Computed values

## Np4As3P (Im-3m)
PBEsol results
volume of the conventional unit cell: 317.8 Å³
number of formula units Z: 2